First-principles data

HSE06 predicts that cubic RuNi<sub>7</sub> (Fm-3m, No. 225) has a volume of the conventional unit cell (32 atoms) of 367.2 Å³. PET-OMat-S (machine-learned potential) gives cubic Be<sub>4</sub>Se<sub>3</sub>S (P-43m, No. 215) a unit cell volume of 132.9 Å³, a number of formula units Z of 1 and a volume per atom of 16.62 Å³. r2SCAN predicts that monoclinic Ta<sub>3</sub>O<sub>6</sub>N (Cm, No. 8) has a conventional cell volume of 825.0 Å³ and a number of formula units Z of 6. PET-MAD-S 1.6 (machine-learned potential) gives cubic CsK<sub>2</sub>P (Fm-3m, No. 225) a cell volume V of 534.1 Å³, a number of atoms in the cell of 16 and a volume per atom of 33.38 Å³. PET-OMat-S (machine-learned potential) predicts that double perovskite Ca<sub>2</sub>FeOsO<sub>6</sub> has a unit cell volume (20 atoms) of 234.3 Å³ and a volume per atom of 11.72 Å³. r2SCAN gives rhombohedral Sc<sub>4</sub>Hf<sub>3</sub>N<sub>8</sub> (R-3m, No. 166) a unit cell volume (hexagonal axes) of 543.1 Å³, a number of atoms in the cell of 45 and a volume per atom of 12.07 Å³. LDA predicts that Pb3Zn3Se5Te (P3m1) has a unit cell volume of 347.6 Å³, a number of atoms in the cell of 12 and a volume per atom of 28.97 Å³. optB86b-vdW gives orthorhombic K<sub>2</sub>PdSe<sub>2</sub> (Immm, No. 71) a unit cell volume (10 atoms) of 266.4 Å³. optB86b-vdW predicts that rhombohedral SrNiBr<sub>6</sub> (R-3m, No. 166) has a conventional cell volume (hexagonal axes) of 673.2 Å³ and a number of formula units Z of 3. HSE06+D3 gives triclinic Bi(N<sub>3</sub>)<sub>3</sub> (P-1, No. 2) a volume of the unit cell (Z = 2) of 279.4 Å³. PBEsol gives AlIn2F9 (P-3m1) a unit cell volume (12 atoms) of 187.1 Å³ and a volume per atom of 15.59 Å³. r²SCAN+rVV10 predicts that cubic La<sub>3</sub>BiO (Pm-3m, No. 221) has a conventional cell volume of 128.5 Å³ and a number of formula units Z of 1.